Simulation summary

At the r2SCAN level, Li2Si2O5 (C2221) shows an energy of formation of -2.74 eV/atom. In experiments on Li2Si2O5 (phase not stated), the formation enthalpy is -2.9491 eV/atom (single crystal, 298.15 K, solution calorimetry).

At the VASP (RPBE) level, Pt/Ru(0001), 300 °C, 10000 Pa shows a lowest exchange energy with the second layer of 0.61 eV, a barrier of O + H of 0.96 eV, a barrier of OH + H of 0.60 eV and a log10 of the cleaning time in seconds of -3.16.

According to r2SCAN+D4, vanadyl hydroxide (VO(OH)₂) (Amm2, no. 38) has a largest atomic moment of 0.70 μB, a magnetisation of 0.00 T and a lead of parallel spins over the best other order of -13 meV per magnetic atom.

At the PBEsol level, AlIrTiW (F4̄3m, no. 216) shows a lowest optical phonon at the zone centre (negative if imaginary) of 122.9 cm⁻¹, an electron-phonon coupling constant λ of 0.640 and an electrons' mean free path at 300 K of 2.741 nm.

According to LDA, InBN2 (P-4m2) has an elastic constant C13 of 166.2 GPa, an elastic constant C33 of 453.4 GPa, an elastic constant C44 of 125.9 GPa, a Poisson's ratio (Hill average) of 0.281, a longitudinal speed of sound in a polycrystal of 7.721 km/s and a transverse speed of sound in a polycrystal of 4.264 km/s.

According to r2SCAN, B₆GdNb₂ (P6/mmm, no. 191) has a largest atomic moment of 6.98 μB, a magnetisation of 0.00 T, a size of the spin polarisation at Fermi level of 0.0 % and a lead of parallel spins over the best other order of -2 meV per magnetic atom.

At the r2SCAN level, AuF₆Rb (R3̄, no. 148) shows a density of 5.20 g/cm³, an energy above competing phases of -187 meV/atom and a cohesive energy of 2.89 eV/atom.

According to PBEsol, gamma-lithium beryllium silicate (biaxial ε_∥ = -0.5%, (001) plane) has a hole mass (harmonic mean over directions) of 2.132 m_e, an energy relative to the unstrained cell of 0.325 meV/atom and a mean in-plane stress, positive in tension of -0.814 GPa.

According to LDA, Bi₂KRbTl₄ (R3̄m, no. 166) has a calculated gap between filled and empty levels of 0.000 eV.

At the r2SCAN level, N₂NaTa (R3̄m, no. 166) shows a lattice constant a of 3.124 Å, a lattice constant c of 16.88 Å, a density of 8.098 g/cm³, a mean distance to the nearest neighbour of 2.204 Å, a shortest distance from N to its first shell of neighbours of 2.108 Å and a longest distance from N to its first shell of neighbours of 2.108 Å. Experimentally, it has a = 3.139, c = 16.925 Å.

According to HSE06, Lu3YTeSe5 (P1) has a calculated least direct gap of 2.29 eV.

According to r2SCAN, TaTe₆Zr (P1̄, no. 2) has an energy of formation of -0.55 eV/atom.

At the r2SCAN level, Mo2MnBe3 (P63/mmc) shows a volume of 11.3 Å³/atom.

According to r2SCAN+rVV10, Fe₄K₂O₇ (P3̄1m, no. 162) has a largest atomic moment of 3.84 μB, a magnetisation of 0.00 T and a lead of parallel spins over the best other order of -401 meV per magnetic atom.

At the r2SCAN level, AgCu₂Ge (Fm3̄m, no. 225) shows a density of states within about 0.2 eV of the Fermi level of 0.227 states/eV per atom and a mean Fermi velocity of 10.55 10⁵ m/s.

According to r2SCAN+rVV10, Bi3O2SCl3 (P4mm) has a density of 6.69 g/cm³, an energy above competing phases of 66 meV/atom and a cohesive energy of 3.48 eV/atom.